DFT results

## LuPt2Ni in P4/mmm
PBEsol+DMFT results
Sommerfeld coefficient: 19.588 mJ/(mol K²)

## LaNi9In2 in P4/mbm, #127
PBEsol+DMFT results
Sommerfeld coefficient: 59.56 mJ/(mol K²)

## LiCoN in Pmn2_1, #31, +1.5% biaxial strain in the (010) plane
PBEsol+DMFT results
Sommerfeld coefficient: 6.168 mJ/(mol K²)

## Ag2Ru5 in I4/mmm, #139
PBEsol+DMFT results
Sommerfeld coefficient: 19.852 mJ/(mol K²)

## V3P in Pm-3n, #223
PBEsol+DMFT results
Sommerfeld coefficient: 5.068 mJ/(mol K²)

## ZrTi3Fe2As3 in Amm2, #38
PBEsol+DMFT results
Sommerfeld coefficient: 61.245 mJ/(mol K²)

## VPtSe4 in C2/m, #12
PBEsol+DMFT results
Sommerfeld coefficient: 40.302 mJ/(mol K²)

## K2NiF4-type Sr2VO4, +1.6% biaxial strain in the (100) plane
PBEsol+DMFT results
Sommerfeld coefficient: 32.998 mJ/(mol K²)